Computed values

Calculations on K$_3$Pu$_3$SnSe$_8$ (R$\bar{3}$m) with r2SCAN+rVV10 yield a D(E$_F$) with spin-orbit interaction of 0.63 per eV per atom.

Calculations on Mg3Pt12Ga (P4/mmm) with r2SCAN meta-GGA yield a D(E$_F$) with spin-orbit interaction of 0.86 per eV per atom.

Calculations on FrYbTe$_2$ (R$\bar{3}$m) with r2SCAN+rVV10 yield a D(E$_F$) with spin-orbit interaction of 1.17 per eV per atom.

With r2SCAN meta-GGA, we obtain for AgAu$_5$Ga (P4/mmm) a D(E$_F$) with spin-orbit interaction of 0.32 per eV per atom.